Task: estimate the DFT (r2SCAN) result for Fe2PdSe4 in C2/m.
Answer: N_3d(E_F) of Fe in states/(eV·Fe atom) 1.11, N_4d(E_F) of Pd in states/(eV·Pd atom) 0.37 and N_4p(E_F) of Se in states/(eV·Se atom) 0.36

Q: What does hybrid DFT (HSE06) give for PbFe₃O(PO₄)₃ in P2₁/m, No. 11?
A: The computed direct band gap is 3.30 eV and the computed band gap with SOC is 3.13 eV.

Task: estimate the r²SCAN with HSE06 band edges result for O vacancy in RbTmP4O12 in P21/c (site 4e at 0.16 0.71 0.1).
Answer: no. of unpaired e⁻ (charge +2) 0.00, no. of unpaired e⁻ (charge +1) 1, no. of unpaired e⁻ (charge 0) 0.00, no. of unpaired e⁻ (charge -1) 1 and no. of unpaired e⁻ (charge -2) 0.00

Task: estimate the DFT (r2SCAN) result for YPd(0 0 1) surface in Cmcm, No. 63 (outermost layer YPd, subsurface YPd).
Answer: outward relaxation of surface Y atoms relative to the slab center -0.12 Å and outward relaxation of surface Pd atoms relative to the slab center -0.13 Å

Task: estimate the r²SCAN+rVV10 shifted to the HSE06 gap result for K₂TlAuCl₆ in P1̄, No. 2.
Answer: 589 nm index of refraction with vibration direction nearly normal to (001) 2.39, refractive index n at 29° from [100] (λ = 589 nm) 2.29 and refractive index at 589 nm in a direction 54° from the b axis 3.79

Task: estimate the hybrid DFT (HSE06) result for InSb in Cmcm, No. 63 (+1% (010) biaxial strain, out-of-plane dimension fixed).
Answer: near-Fermi-level density of states (DOS, window half-width ≈ 0.4 eV) 0.334 states/eV per atom

Task: estimate the DFT (r2SCAN) result for MgS in R3m, No. 160.
Answer: energy above the convex hull 26 meV atom⁻¹, cohesive energy per atom 3.98 eV/atom and mass density 2.06 g/cm^3
Experimentally, MgS (Fm-3m) has a cohesive energy of 739 kJ/mol (heats of formation) and a density of 2.68 g/cm³ (pycnometry).

Q: What does r²SCAN+rVV10 give for Ba₂SnTe₂F₂ in P4̄m2, No. 115?
A: The ab-plane hole mass is 0.70 m0 and the hole effective mass along the c axis is 7.7 m0.